First-principles data

| formula | symmetry | case | method | result |
|---|---|---|---|---|
| SrLaCuSe3 | Cmcm | - | HSE | ε_inf 6.27; index of refraction 2.50; birefringence δ 0.151; R (below Eg) 0.184; electronic contribution to the polarizability 23.8 Å³ per formula unit |
| CdZrF6 | Fm-3m, cubic | pressure: 16 GPa | r²SCAN | length of lattice vector a 8.061 Å; theoretical density 4.028 g/cm3; mean nearest-neighbour distance 1.967 Å; mean bond length between the Zr site and its 6 nearest neighbours 1.951 Å |